formula & symmetry & functional & result \\
\hline
Zr5Si3Sb & P63/mcm & r²SCAN & Fermi-level density of states g(E$_{F}$) in the presence of SOC 0.34 per eV per atom \\
CuMnPtS$_{4}$ & Imma & r²SCAN & Fermi-level density of states g(E$_{F}$) in the presence of SOC 0.08 per eV per atom; E$_{coh}$ (SOC) 4.05 eV/atom \\
Ti$_{4}$AuC$_{2}$S & P$\bar{6}$m2 & r²SCAN & Fermi-level density of states g(E$_{F}$) in the presence of SOC 0.62 per eV per atom \\
CaAuSi & Pnma & r²SCAN & Fermi-level density of states g(E$_{F}$) in the presence of SOC 0.39 per eV per atom \\
Ba$_{6}$Pt$_{2}$Br$_{3}$Cl & C2/m & r2SCAN+rVV10 & Fermi-level density of states g(E$_{F}$) in the presence of SOC 0.42 per eV per atom \\
Pd$_{9}$ZnBi$_{2}$ & P4/mmm & r²SCAN & Fermi-level density of states g(E$_{F}$) in the presence of SOC 0.31 per eV per atom \\
Sr$_{2}$MnIr$_{4}$Ge$_{3}$ & P$\bar{4}$m2 & r²SCAN & Fermi-level density of states g(E$_{F}$) in the presence of SOC 0.39 per eV per atom \\
BaSr$_{2}$Au$_{4}$ & I$\bar{4}$2d & r²SCAN & Fermi-level density of states g(E$_{F}$) in the presence of SOC 0.43 per eV per atom \\
WPd$_{9}$Cu$_{2}$ & P4/mmm & r²SCAN & Fermi-level density of states g(E$_{F}$) in the presence of SOC 0.85 per eV per atom \\
Fe$_{6}$Co$_{5}$Ir & Immm & r²SCAN & Fermi-level density of states g(E$_{F}$) in the presence of SOC 0.41 per eV per atom; E$_{coh}$ (SOC) 4.97 eV/atom \\
Ta$_{4}$GeP & P4/mcc & r²SCAN & Fermi-level density of states g(E$_{F}$) in the presence of SOC 0.60 per eV per atom \\
Sr$_{4}$IrGa & C2/c & r²SCAN & Fermi-level density of states g(E$_{F}$) in the presence of SOC 0.34 per eV per atom \\
ScPt$_{6}$Cu & P4/mmm & r²SCAN & Fermi-level density of states g(E$_{F}$) in the presence of SOC 0.96 per eV per atom; E$_{coh}$ (SOC) 5.44 eV/atom \\
ZrAu6Ga & C2/m & r²SCAN & Fermi-level density of states g(E$_{F}$) in the presence of SOC 0.23 per eV per atom \\
IrTe2 & C2 & r2SCAN+rVV10 & Fermi-level density of states g(E$_{F}$) in the presence of SOC 0.26 per eV per atom \\
Ti$_{2}$RhPtAl$_{2}$ & P$\bar{6}$m2 & r²SCAN & Fermi-level density of states g(E$_{F}$) in the presence of SOC 0.58 per eV per atom; E$_{coh}$ (SOC) 5.37 eV/atom \\